We ran r2SCAN meta-GGA on Au₂Nb₂Ta (I4/mmm) and found that its volume-normalised absorption cross-section of a small spherical particle in water over 400–700 nm is 11 μm²/μm³ and its volume-normalised absorption cross-section of a small spherical particle in water over 700–1350 nm is 4.3 μm²/μm³.